Crystal & Space group & Case & Functional & Remark & Result \\
\hline
Au$_2$InGa$_2$ & P6$_3$/mmc & - & DFT (r2SCAN) & - & atomic volume 20.2 Å^3/atom \\
c-BN(110) covered by Ni$_3$Sn$_4$ & - & - & r2SCAN with HSE06 band edges & this method failed its lab check & Φ$_{Bn}$ 2.36 eV; Φ$_{Bp}$ 3.42 eV \\
AgAu$_2$Sn$_8$ & C2/m & - & DFT (r2SCAN) & - & Ag 4d PDOS at E$_F$ (states/eV/Ag atom) 0.060; Au 5d PDOS at E$_F$ (states/eV/Au atom) 0.096; Sn 5s PDOS at E$_F$ (states/eV/Sn atom) 0.087; Sn 5p PDOS at E$_F$ (states/eV/Sn atom) 0.41 \\
As$_4$Te$_3$ & R$\bar{3}$m & - & r2SCAN+rVV10 & - & elastic modulus c$_{11}$ 108 GPa; elastic modulus c$_{12}$ 31.9 GPa; elastic modulus c$_{13}$ 24.7 GPa; elastic modulus c$_{33}$ 37.7 GPa \\
Ta4MnRu3 & Pmmm & - & DFT (r2SCAN) & - & N(E$_F$) with SOC 0.82 per eV per atom; atomisation energy per atom including spin-orbit effects 6.75 eV atom⁻¹ \\
Mn$_2$GeSe$_4$ & I$\bar{4}$2m & (101) surface plane, film thickness 15.2 Å & DFT (r2SCAN) & not the ground state & largest local magnetic moment (spin contribution) 4.430 μB \\
Mg$_3$Ni$_2$Al & Fd$\bar{3}$m & - & DFT (r2SCAN) & - & magnitude of the Ni quadrupole coupling constant 9.90 MHz; position of the highest-frequency peak in the nickel NQR spectrum 4.95 MHz; V$_{zz}$(Al) -2.37 ×10²¹ V/m²; Al quadrupolar asymmetry parameter η$_Q$ 0.00; magnitude of the Al quadrupole coupling constant 8.41 MHz; position of the highest-frequency peak in the aluminum NQR spectrum 2.52 MHz \\
ordered Hf$_{0.5}$Ti$_{0.5}$Ge$_2$ & Amm2 & ε$_{biax}$ = +2.4% in the (001) plane & DFT (r2SCAN) & without LO-TO splitting & top zone-centre optical mode 234 cm^-1 \\
Ca$_2$AuZn$_4$Si$_3$ & P$\bar{4}$m2 & - & DFT (r2SCAN) & - & wavelength at the reflectance minimum 610 nm; minimum reflectance of the dip 42 % \\
Y$_2$ScZn$_2$ & P4/mbm & - & DFT (r2SCAN) & - & worst-axis ρ$_{0λ}$ 55.2 ×10⁻¹⁶ Ω m² \\
Sn3PSe2 & I4/mmm & - & r2SCAN+rVV10 & - & optical absorption per unit volume of a small spherical particle in water between 400 and 700 nm 8.9 μm²/μm³; optical absorption per unit volume of a small spherical particle in water between 700 and 1350 nm 3.6 μm²/μm³ \\
KAuGeS$_3$ & P2$_1$/c & - & r2SCAN+rVV10 & - & n(K 3p) per atom summed over filled states 6.0; VBM-referenced center of mass of the occupied K 3p partial DOS -12.88 eV; n(Au 5d) per atom summed over filled states 9.6; VBM-referenced center of mass of the occupied Au 5d partial DOS -2.77 eV; n(Ge 4s) per atom summed over filled states 1.2; VBM-referenced center of mass of the occupied Ge 4s partial DOS -9.71 eV \\